Computed values

According to PET-OMat-S (machine-learned potential), TiRuAs (P-62m) has a volume of the conventional unit cell (9 atoms) of 136.4 Å³.
At the MACE-MPA-0 (machine-learned potential) level, trigonal TaMo₅N₆ (P3m1) shows a volume of the conventional unit cell of 145.6 Å³, a number of formula units Z of 1 and a volume per atom of 12.13 Å³.